Simulation summary

Hf3Ga2 (space group P4/mbm) was studied in r²SCAN+SOC, where its cell volume V equals 190.8 Å³ and its number of formula units Z equals 2.
Within r²SCAN+rVV10, monoclinic CdMoBr6 (space group C2) is found to have a cell volume V (Z = 2) of 474.4 Å³.
BiBr2F (space group Cmcm) was studied in optB86b-vdW, where its cell volume V (Z = 4) equals 447.8 Å³ and its volume per atom equals 27.99 Å³.
monoclinic MnGa2Cl8 (space group C2/m) was studied in r²SCAN+U+rVV10, where its cell volume V (22 atoms) equals 570.5 Å³ and its volume per atom equals 25.93 Å³.
Within GGA-PBEsol, tetragonal Th2Pd2Sn (space group P4/mbm) is found to have a cell volume V of 231.9 Å³, a number of atoms in the cell of 10 and a volume per atom of 23.19 Å³.
Within GFN1-xTB (tight binding), monoclinic InSb2Ga6Al3P12 (space group C2) is found to have a cell volume V of 1089 Å³ and a number of formula units Z of 2.
Within GGA-PBE, hexagonal CaIr2B (space group P6_222) is found to have a cell volume V of 190.8 Å³ and a number of atoms in the cell of 12.
monoclinic Ti2IrNiSi2 (space group P2_1/m) was studied in GGA-PBE, where its cell volume V (Z = 2) equals 167.7 Å³.
Within r2SCAN meta-GGA, cubic Lu2PdAl (space group Fm-3m) is found to have a cell volume V of 336.8 Å³, a number of atoms in the cell of 16 and a volume per atom of 21.05 Å³.
Within r²SCAN+U, MgIn2VO6 (space group P1) is found to have a cell volume V (10 atoms) of 112.4 Å³.
trigonal Al4N3P (space group P3m1) was studied in DFT-LDA, where its cell volume V equals 97.17 Å³ and its number of atoms in the cell equals 8.
Within r2SCAN meta-GGA, CuZn2In (space group P21/m) is found to have a cell volume V of 130.7 Å³ and a number of atoms in the cell of 8.